When a TaGe2/α-Ga2O3(0001) Schottky junction is calculated with r2SCAN with HSE06 band edges (remark: this method failed its lab check), the electron Schottky barrier is 1.02 eV and the hole Schottky barrier is 3.60 eV.
When Ru2VGa in P4/mmm is calculated with r2SCAN, the Fermi-level density of states is 0.47 per eV per atom.
When MoSi2-type Ti2Pd is calculated with PBEsol, the lowest zone-center optical phonon frequency (negative if imaginary) is 157.0 1/cm, the basal-plane ρ_e-ph at 300 K is 13.73 micro-ohm cm, the ρ_c (phonon-limited, 300 K) is 17.86 micro-ohm cm, the electron-phonon interaction constant lambda is 0.283 and the electron MFP at 300 K is 8.054 nm.
We ran HSE06 on Ge vacancy in Cu2CdGeTe2S2 in C2 and found that its (2+/+) CTL above the VBM is 0.36 eV, its (2+/+) CTL below the CBM is 0.68 eV, its (-/2-) CTL above the VBM is 0.77 eV and its (-/2-) CTL below the CBM is 0.28 eV.
When the (110) surface of Cs2AgSbCl6 double perovskite in Fm-3m (ending in half a plane of Cl over Cs2AgSbCl2) is calculated with r2SCAN+rVV10, the Δz of surface Cl (positive away from the slab center) is 0.00 Å.
When mobile electrons in Bi2Te2S in P2_1/m is calculated with r2SCAN + spin-orbit coupling (remark: The undoped crystal's own electrons and holes change the coefficient by 10 μV/K or more up to 10¹⁹ per cm³ at 300 K, up to 10²⁰ at 600 K and up to 10²⁰ at 900 K, and the second set's often at heavier doping and lower temperature too. Those values hang on the gap, and on giving electrons and holes the same relaxation time. r2SCAN usually makes a gap too narrow. HSE06 gives these bands a gap of 0.18 eV), the absolute Seebeck coefficient S(T = 900 K) at doping level N = 1e+18 cm⁻³ is -149 μV K⁻¹, the absolute Seebeck coefficient S(T = 900 K) at doping level N = 1e+19 cm⁻³ is -153 μV K⁻¹, the absolute Seebeck coefficient S(T = 900 K) at doping level N = 1e+20 cm⁻³ is -167 μV K⁻¹ and the absolute Seebeck coefficient S(T = 900 K) at doping level N = 1e+21 cm⁻³ is -71 μV K⁻¹.
We ran r2SCAN shifted to the HSE06 gap on Cs3NpF6 in C2/m and found that its theoretical energy difference ΔE (absorption onset minus band gap) is 1.96 eV, its threshold energy for direct absorption of 10 per micrometer is 9.00 eV, its α at 589 nm (direct transitions only) is 0.00 per μm and its maximum theoretical PV efficiency for a 0.5-micrometer-thick absorber (direct absorption only) is 1.8 %.
We ran r2SCAN+rVV10 on C4H12O3Si in P21/c and found that its m_e* (2° from [100]) is 0.60 m0, its electron effective mass m_e* at 2° from the (001) normal is 1.5 m0 and its electron effective mass along [010] is 2.1 m0.
When Ag3TaS4 in P-43m is calculated with Boltzmann equation in r2SCAN, the fraction of the phonon thermal conductivity carried by interband tunneling at 300 K (r2SCAN BTE) is 4.41 %, the r2SCAN Boltzmann-transport lattice thermal conductivity anisotropy (highest/lowest direction) at 300 K is 1.00, the lowest principal lattice thermal conductivity at 300 K from the phonon Boltzmann equation with r2SCAN force constants is 2.11 W/(m·K), the mean ratio of phonon line width to phonon frequency at 300 K (DFT-BTE, r2SCAN) is 6.16 % and the average κ_L at 300 K (BTE, r2SCAN) is 2.11 W/(m·K).
When MnCN2 (manganese carbodiimide) in R-3m is calculated with r2SCAN, the EFG tensor eigenvalue V_zz for N is 1.54 ×10²¹ V/m², the N-site field-gradient asymmetry parameter is 0.00, the magnitude of C_Q(N) is 0.761 MHz and the highest nuclear quadrupole resonance frequency of nitrogen is 0.571 MHz.
When a NbNi3/4H-SiC(0001) Schottky junction is calculated with r2SCAN, the interface energy E_int is 1.59 J m⁻².
We ran PBEsol on In3Al2P3As2 in R3m (remark: without LO-TO splitting) and found that its highest optical phonon frequency at Γ is 430 1/cm.